| compound | symmetry | method | remark | result |
|---|---|---|---|---|
| Ba2PbWO6 | I4/m | GGA-PBEsol | - | volume of the unit cell 317.6 Å³; number of formula units Z 2; volume per atom 15.88 Å³ |
| Ti3Ru | Immm | HSE | - | unit cell volume 124.8 Å³; number of formula units Z 2 |
| Si3C | C2/m | LDA | - | cell volume 232.0 Å³; number of atoms in the cell 16 |
| Li2BeSiSe4 | I-4 | GGA-PBEsol | - | cell volume 330.7 Å³; number of atoms in the cell 16; volume per atom 20.67 Å³ |
| SrPd5 | P6/mmm | AM05 | - | unit cell volume 108.4 Å³; number of atoms in the cell 6 |
| RhNbO4 | Cmmm | r²SCAN | - | conventional cell volume (12 atoms) 133.7 Å³ |
| SrCa5Ge2O2 | I4/mmm | GGA-PBEsol | - | unit-cell volume 422.8 Å³; number of formula units Z 2; volume per atom 21.14 Å³ |
| La3BiTe2 | Cmmm | r2SCAN+rVV10 | - | unit cell volume 830.4 Å³; number of atoms in the cell 24; volume per atom 34.60 Å³ |
| LuScNi2Sb2 | R3m | SevenNet-l3i5+D3(BJ) (machine-learned potential) | - | cell volume (hexagonal axes) 344.0 Å³; number of atoms in the cell 18 |
| YPt2InBi | P4/nmm | GGA-PBEsol | - | unit cell volume (Z = 2) 228.8 Å³; volume per atom 22.88 Å³ |
| BSb | F-43m | r2SCAN+rVV10 | - | conventional cell volume (Z = 4) 143.4 Å³ |
| TiW2Se2S4 | P3m1 | r2SCAN+rVV10 | - | unit cell volume (9 atoms) 178.5 Å³ |
| CaCrF6 | Fm-3m | r²SCAN | - | unit-cell volume (32 atoms) 541.6 Å³ |
| Ni14PtAu | Amm2 | r²SCAN | - | unit-cell volume (32 atoms) 367.0 Å³ |
| Al4GeC4 | P63mc | r²SCAN | - | unit cell volume (Z = 2) 210.1 Å³; volume per atom 11.67 Å³ |
| CsPb2ScO6 | C2/m | r2SCAN+rVV10 | - | cell volume (Z = 2) 401.2 Å³ |
| BaSrO2 | P-6m2 | r²SCAN | - | unit-cell volume (4 atoms) 74.76 Å³; volume per atom 18.69 Å³ |
| NiCuAl | P3m1 | PET-OMAD-S (machine-learned potential) | - | unit-cell volume (Z = 1) 36.17 Å³; volume per atom 12.06 Å³ |
| MgCdSn2O4 | P3m1 | SevenNet-0 (machine-learned potential) | - | volume of the unit cell 137.1 Å³; number of atoms in the cell 8 |
| MgZnMoO5 | C2/m | r²SCAN | - | volume of the conventional unit cell 447.7 Å³; number of formula units Z 4 |
| TiCu | P4/mmm | PET-MAD-S 1.6 (machine-learned potential) | doubtful: it relaxed to a cell whose proportions differ from the given one's by over 8% | conventional cell volume 27.93 Å³; number of formula units Z 1 |
| CsRbZn2Br6 | P-6m2 | GGA-PBEsol | - | volume of the conventional unit cell 301.6 Å³; number of formula units Z 1 |
| CuHg(SeO3)2 | P21/c | vdW-DF3-opt2 | - | cell volume 587.2 Å³; number of atoms in the cell 40 |
| PbGe | F-43m | GGA-PBEsol | - | conventional cell volume (8 atoms) 251.4 Å³ |
| MgCdHg3O5 | P1 | r²SCAN | - | unit cell volume (10 atoms) 158.6 Å³ |
| Y2BiO2 | I4/mmm | r²SCAN | - | volume of the conventional unit cell (10 atoms) 201.9 Å³; volume per atom 20.19 Å³ |
| Al2Cu | P4/mmm | LDA | - | unit cell volume (3 atoms) 46.38 Å³ |
| C14H16N2O6 | P-1 | SCAN+rVV10 | - | unit cell volume 311.1 Å³; number of atoms in the cell 38 |
| Ba4SrAu | P21/m | r²SCAN | - | unit-cell volume 649.7 Å³; number of formula units Z 2; volume per atom 54.14 Å³ |
| VTeF | P2/m | r2SCAN+rVV10 | - | conventional cell volume (Z = 16) 920.2 Å³ |
| WMoGeSi3 | Cm | GGA-PBEsol | - | unit cell volume 164.6 Å³; number of formula units Z 2 |
| CuNiF5 | C2/c | r2SCAN+U | - | unit cell volume 318.9 Å³; number of formula units Z 4; volume per atom 11.39 Å³ |